{"compound": "La₂Pt₂In", "space_group": "P4/mbm, #127", "method": "PET-MAD-S 1.6 (machine-learned potential)", "unit cell volume (Z = 2) [Å³]": 248.1, "volume per atom [Å³]": 24.81}
{"compound": "CaIn2Sb", "space_group": "C2/m", "method": "DFT-HSE06", "unit cell volume [Å³]": 218.4, "number of formula units Z": 2}
{"compound": "HfFePt₂", "space_group": "P4/mmm, #123", "method": "DFT-PBEsol", "remark": "doubtful: it relaxed to a cell whose proportions differ from the given one's by over 8%", "unit cell volume [Å³]": 59.81, "number of atoms in the cell": 4}
{"compound": "Sr₃Pd₄As₄", "space_group": "Immm, #71", "method": "DFT-r2SCAN", "unit cell volume (22 atoms) [Å³]": 478.7}